Crystal	Space group	Functional	Remark	Result	expt.
C11b NbSi2	-	DFT-PBEsol	-	formation energy -0.6 eV/atom	NbSi2 (P6222): formation enthalpy = -138.2 kJ/mol
Ti6CN5	C2/m	DFT (r2SCAN)	-	formation energy -1.8 eV/atom	-
YSc2Hf3N6	C2/m	DFT (r2SCAN)	-	nearest neighbours (Hf–N) 2.20 Å; nearest neighbours (Sc–N) 2.30 Å; nearest neighbours (Y–N) 2.36 Å	-
cubic LaZn(100)/monoclinic Ga2O3(100) interface	-	r2SCAN+rVV10	this method failed a lab check: work of separation	work of separation 1.86 J/m²	-